First-principles data

r2SCAN meta-GGA run on Gd₃AlO₆ (space group #36) finished: incompressibility = 147 GPa
r2SCAN meta-GGA run on Ca3AuSn2 (space group P4/mmm) finished: incompressibility = 47 GPa
r2SCAN meta-GGA run on rubidium ditungstate (space group #14) finished: incompressibility = 56 GPa
DFT (PBEsol) run on CdBi₂O₆ (space group #162) finished: incompressibility = 102 GPa
r2SCAN meta-GGA run on Pt3O4 (space group Pm-3n) finished: incompressibility = 240 GPa
r2SCAN meta-GGA run on YMo2 (space group Fd-3m) finished: incompressibility = 147 GPa
r2SCAN meta-GGA run on MgCdO₂ (space group #141) finished: incompressibility = 155 GPa
r2SCAN meta-GGA run on Sc3In5 (space group Cmmm) finished: incompressibility = 70 GPa
PET-MAD-S 1.6 (machine-learned potential) run on CsRbHfBr₆ (space group #82) finished: incompressibility = 12 GPa
DFT (PBEsol) run on CaRuIrAs₂ (space group #119) finished: incompressibility = 72 GPa
r2SCAN meta-GGA run on HfZrCo₂ (space group #225) finished: incompressibility = 142 GPa
r2SCAN+rVV10 run on cubic K₂Sn₂O₃ finished: incompressibility = 30 GPa